First-principles data

- Si2N2O (space group Cmc21), vacancy of O next to interstitial H: PBE0 binding energy of the complex ((Vac_O-H_i)^{-} from Vac_O^{0} + H_i^{-}, positive = bound) 0.96 eV, binding energy of the complex ((Vac_O-H_i)^{2-} from Vac_O^{-} + H_i^{-}, positive = bound) 0.24 eV
- 4H-SiC (space group P63mc), N on C's site next to a vacancy of C: HSE06 hybrid DFT binding energy of the complex (p-type limit, E_F = E_v, positive = bound) -0.87 eV, binding energy of the complex (E_F = E_v + E_g/2, positive = bound) -0.12 eV, binding energy of the complex (n-type limit, E_F = E_c, positive = bound) 1.76 eV, binding energy of the complex (neutral defects, positive = bound) 1.55 eV
- alpha-Al2O3, H_i-H_i complex: PBE0 binding energy of the complex ((H_i-H_i)^{2+} from H_i^{+} + H_i^{+}, positive = bound) 0.31 eV, binding energy of the complex ((H_i-H_i)^{0} from H_i^{-} + H_i^{+}, positive = bound) 3.05 eV, binding energy of the complex ((H_i-H_i)^{2-} from H_i^{-} + H_i^{-}, positive = bound) -0.25 eV
- β-Ga2O3, Vac_O-Mg_Ga complex: PBE0 binding energy of the complex ((Mg_Ga-Vac_O)^{+} from Mg_Ga^{-} + Vac_O^{2+}, positive = bound) 0.79 eV, binding energy of the complex ((Mg_Ga-Vac_O)^{-} from Mg_Ga^{-} + Vac_O^{0}, positive = bound) 0.27 eV
- α-quartz SiO2 (space group P3221), Sn on Si's site next to Sn on Si's site: r2SCAN meta-GGA binding energy of the complex ((Sn_Si-Sn_Si)^{0} from Sn_Si^{0} + Sn_Si^{0}, positive = bound) -0.17 eV
- GaN, O_N-C_Ga complex: HSE06 hybrid DFT binding energy of the complex ((C_Ga-O_N)^{2+} from C_Ga^{+} + O_N^{+}, positive = bound) 0.65 eV, binding energy of the complex ((C_Ga-O_N)^{+} from C_Ga^{+} + O_N^{+} + e⁻, positive = bound) 1.32 eV
- m-HfO2, Vac_Hf-W_Hf complex: PBE0 (remark: W_Hf–v_Hf(-4) may not be converged; W_Hf–v_Hf can rearrange into a lower defect; v_Hf(-4) may not be converged) binding energy of the complex ((W_Hf-Vac_Hf)^{4-} from W_Hf^{0} + Vac_Hf^{4-}, positive = bound) 0.19 eV
- α-quartz GeO2 (space group P3121), Hf on Ge's site next to Hf on Ge's site: r2SCAN meta-GGA binding energy of the complex ((Hf_Ge-Hf_Ge)^{0} from Hf_Ge^{0} + Hf_Ge^{0}, positive = bound) -0.13 eV
- GaAs, Sn_Ga-Cu_Ga complex: HSE06 hybrid DFT binding energy of the complex (p-type limit, E_F = E_v, positive = bound) 0.19 eV, binding energy of the complex (E_F = E_v + E_g/2, positive = bound) 0.60 eV, binding energy of the complex (n-type limit, E_F = E_c, positive = bound) 0.60 eV, binding energy of the complex (neutral defects, positive = bound) 1.54 eV
- ZnO, N_O-Cl_O complex: HSE06 hybrid DFT binding energy of the complex ((Cl_O-N_O)^{+} from Cl_O^{+} + N_O^{0}, positive = bound) 0.15 eV, binding energy of the complex ((Cl_O-N_O)^{0} from Cl_O^{+} + N_O^{-}, positive = bound) 0.49 eV
- cassiterite (SnO2), H_i-Vac_O complex: HSE06 hybrid DFT binding energy of the complex (p-type limit, E_F = E_v, positive = bound) -0.60 eV, binding energy of the complex (E_F = E_v + E_g/2, positive = bound) -0.60 eV
- Ge, O_i-C_Ge complex: r2SCAN meta-GGA binding energy of the complex ((C_Ge-O_i)^{0} from C_Ge^{0} + O_i^{0}, positive = bound) 0.51 eV
- hafnon (HfSiO4), N_O-B_Si complex: PBE0 (remark: B_Si–N_O(+4) has rearranged away from the named sites) binding energy of the complex ((B_Si-N_O)^{4+} from B_Si^{0} + N_O^{4+}, positive = bound) 4.49 eV
- β-Si3N4 (space group #176), P_Si-Hf_Si complex: HSE06 hybrid DFT binding energy of the complex ((Hf_Si-P_Si)^{+} from Hf_Si^{0} + P_Si^{+}, positive = bound) 0.26 eV, binding energy of the complex ((Hf_Si-P_Si)^{-} from Hf_Si^{0} + P_Si^{-}, positive = bound) 0.92 eV
- CaF2 (space group #225), H_i-Vac_Ca complex: HSE06 hybrid DFT (remark: the host may rearrange around v_Ca–H_i(+1); the host may rearrange around v_Ca(0)) binding energy of the complex ((Vac_Ca-H_i)^{+} from Vac_Ca^{0} + H_i^{+}, positive = bound) 1.35 eV
- InGaZnO4 (space group P2/m), Li on Zn's site next to a vacancy of Ga, an ordered alloy: HSE06 hybrid DFT (remark: the host may rearrange around Li_Zn–v_Ga(+2); Li_Zn–v_Ga can rearrange into a lower defect; the host may rearrange around v_Ga(0); v_Ga can rearrange into a lower defect) binding energy of the complex ((Li_Zn-Vac_Ga)^{2+} from Li_Zn^{+} + Vac_Ga^{0} + h⁺, positive = bound) 2.81 eV
- diamond cubic Si (space group Fd-3m), P on Si's site next to S on Si's site: HSE06 hybrid DFT binding energy of the complex ((P_Si-S_Si)^{+} from P_Si^{+} + S_Si^{0}, positive = bound) 1.23 eV, binding energy of the complex ((P_Si-S_Si)^{0} from P_Si^{+} + S_Si^{0} + e⁻, positive = bound) 1.31 eV
- HfZrO4 (space group Pc), La on Hf's site next to a vacancy of O, an ordered alloy: HSE06 hybrid DFT (remark: the host may rearrange around La_Hf(+2)) binding energy of the complex (Fermi level at the host's own trapped hole's level, positive = bound) 0.59 eV
- baddeleyite (ZrO2), N_O-Hf_Zr complex: HSE06 hybrid DFT (remark: Hf_Zr–N_O(+5) may not be converged) binding energy of the complex ((Hf_Zr-N_O)^{5+} from Hf_Zr^{0} + N_O^{5+}, positive = bound) 0.02 eV
- cuprite (Cu2O), Mg_Cu-Cl_O complex: HSE06 hybrid DFT (remark: Cl_O–Mg_Cu can rearrange into a lower defect) binding energy of the complex ((Cl_O-Mg_Cu)^{2+} from Cl_O^{+} + Mg_Cu^{+}, positive = bound) -0.19 eV, binding energy of the complex ((Cl_O-Mg_Cu)^{+} from Cl_O^{0} + Mg_Cu^{+}, positive = bound) 0.50 eV